Compound & Symmetry & Functional & Result \\
\hline
Na$_{2}$CdSnSe$_{3}$S & P1, triclinic & DFT (r2SCAN) & unit cell volume 236.1 Å³; number of formula units Z 1; volume per atom 29.51 Å³ \\
EuZn$_{2}$PAs & P3m1, trigonal & SevenNet-0 (machine-learned potential) & unit cell volume (Z = 1) 105.1 Å³ \\
Ta$_{4}$SiC$_{2}$Sb & P$\bar{6}$m2, hexagonal & DFT (r2SCAN) & volume of the conventional unit cell 117.8 Å³; number of atoms in the cell 8 \\
CdSbS$_{2}$Br & C2/m, monoclinic & PET-MAD-S 1.6 (machine-learned potential) & unit cell volume (Z = 4) 506.8 Å³ \\
Bi$_{2}$Se$_{2}$S & Pnma, orthorhombic & HSE06+D3 & unit cell volume 508.0 Å³; number of atoms in the cell 20 \\
ZrMo & Pm$\bar{3}$m, cubic & DFT (r2SCAN) & cell volume (Z = 1) 37.08 Å³ \\
Mg$_{6}$Cu$_{16}$Si$_{7}$ & Fm$\bar{3}$m, cubic & DFT (r2SCAN) & unit-cell volume (Z = 4) 1554 Å³ \\
Ti2Cu3Ni & Cmmm & DFT (r2SCAN) & volume of the conventional unit cell 155.2 Å³; number of formula units Z 2; volume per atom 12.93 Å³ \\
L21 LuCu$_{2}$In & - & DFT (LDA) & unit-cell volume (Z = 4) 259.3 Å³; volume per atom 16.20 Å³ \\
InAl2Sb3 & Pmn21 & DFT (LDA) & cell volume (12 atoms) 359.6 Å³ \\
NbPt3 & P63/mmc & hybrid DFT (HSE06) & cell volume V 123.8 Å³; number of formula units Z 2 \\
Mg$_{2}$Y$_{6}$N & Fm$\bar{3}$m, cubic & DFT (PBEsol) & unit-cell volume 927.6 Å³; number of formula units Z 4 \\